When Mg2PdAu8 (space group C2/m) is calculated with PBEsol, the volume of the conventional unit cell is 367.0 Å³ and the number of formula units Z is 2.

When YAuOS (space group #67) is calculated with r2SCAN, the volume of the conventional unit cell is 282.3 Å³, the number of atoms in the cell is 16 and the volume per atom is 17.64 Å³.

We ran r2SCAN on insoluble anhydrite (CaSO4) and found that its volume of the conventional unit cell is 304.7 Å³, its number of formula units Z is 4 and its volume per atom is 12.70 Å³.

When Ca2GaGe (space group Amm2) is calculated with r2SCAN, the volume of the conventional unit cell is 202.8 Å³, the number of atoms in the cell is 8 and the volume per atom is 25.35 Å³.

When Sc6AgAl3 (space group #11) is calculated with r2SCAN, the volume of the conventional unit cell is 411.4 Å³ and the number of formula units Z is 2.

When TiRuFe2O6 (space group #146) is calculated with PET-OMat-S (machine-learned potential), the volume of the conventional unit cell (hexagonal axes) is 321.5 Å³ and the number of formula units Z is 3.

We ran r2SCAN on Cs2RbTaS2Se2 (space group #42) and found that its volume of the conventional unit cell is 1221 Å³, its number of atoms in the cell is 32 and its volume per atom is 38.15 Å³.

When Ba2GaSnN (space group P21/m) is calculated with r2SCAN, the volume of the conventional unit cell (Z = 2) is 295.7 Å³ and the volume per atom is 29.57 Å³.

When BaAs2O6 (space group C2/c) is calculated with HSE06, the volume of the conventional unit cell (36 atoms) is 514.8 Å³.

When VMnGe (space group #62) is calculated with r2SCAN, the volume of the conventional unit cell is 171.0 Å³ and the number of atoms in the cell is 12.

We ran r2SCAN on InAl3N4 (space group #160) and found that its volume of the conventional unit cell (hexagonal axes) is 279.3 Å³ and its number of formula units Z is 3.

We ran TM on Rb2MnF5 (space group #123) (remark: not the ground state) and found that its volume of the conventional unit cell is 146.3 Å³ and its number of formula units Z is 1.

We ran optB88-vdW on TaWSe2Te2 (space group #187) and found that its volume of the conventional unit cell (6 atoms) is 149.6 Å³.

When NbC (space group #221) is calculated with PBEsol, the volume of the conventional unit cell (6 atoms) is 81.51 Å³.

When GeS2 (space group P42/nmc) is calculated with r²SCAN+D3(BJ), the volume of the conventional unit cell is 132.5 Å³ and the number of atoms in the cell is 6.

We ran PET-OMat-S (machine-learned potential) on Cr2Ir2CoNi (space group #6) and found that its volume of the conventional unit cell is 73.41 Å³ and its number of formula units Z is 1.

When Sn2Ge3Se2TeS2 (space group #8) is calculated with PBEsol, the volume of the conventional unit cell is 487.6 Å³ and the number of formula units Z is 2.

We ran PET-OMat-S (machine-learned potential) on TiNi3 (space group Pmmn) and found that its volume of the conventional unit cell (8 atoms) is 94.00 Å³.

We ran PET-OMat-S (machine-learned potential) on MgPtPd2 (space group #123) and found that its volume of the conventional unit cell is 62.29 Å³, its number of formula units Z is 1 and its volume per atom is 15.57 Å³.

When WMoS2Se2 (space group #6) is calculated with GFN1-xTB (tight binding), the volume of the conventional unit cell is 217.6 Å³ and the number of atoms in the cell is 12.

When Pb4SSe2Te (space group P2/m) is calculated with PET-MAD-S 1.6 (machine-learned potential), the volume of the conventional unit cell is 242.5 Å³ and the number of atoms in the cell is 8.

When Mg3AuAg2 (space group P4/mmm) is calculated with PBEsol, the volume of the conventional unit cell is 105.1 Å³, the number of atoms in the cell is 6 and the volume per atom is 17.51 Å³.

We ran Stillinger-Weber (force field) on wurtzite CdS (space group P63mc) and found that its volume of the conventional unit cell (Z = 2) is 99.33 Å³.

We ran r²SCAN+rVV10 on C20H12Cl4N2O2 (space group P-1) and found that its volume of the conventional unit cell is 454.4 Å³ and its number of atoms in the cell is 40.

When InS (space group #194) is calculated with vdW-DF3-opt2, the volume of the conventional unit cell (8 atoms) is 212.1 Å³ and the volume per atom is 26.51 Å³.

We ran LDA on CdSnSTe (space group Cm) and found that its volume of the conventional unit cell (Z = 4) is 473.3 Å³.

When Cd3ZnSe4 (space group #215) is calculated with r²SCAN+rVV10, the volume of the conventional unit cell is 214.2 Å³ and the number of formula units Z is 1.

We ran PBEsol on rock-salt InN and found that its volume of the conventional unit cell (8 atoms) is 100.8 Å³.

We ran PET-MAD-S 1.6 (machine-learned potential) on PbSn2S2Te (space group #36) and found that its volume of the conventional unit cell (24 atoms) is 740.8 Å³.

We ran rev-vdW-DF2 on MgGeN2 (space group R3m) and found that its volume of the conventional unit cell (hexagonal axes, Z = 3) is 145.0 Å³.

We ran r2SCAN on SrB2S4 (space group #97) and found that its volume of the conventional unit cell is 274.3 Å³ and its number of formula units Z is 2.

We ran PBE on LiZr2Si2 (space group #127) and found that its volume of the conventional unit cell (Z = 2) is 175.9 Å³.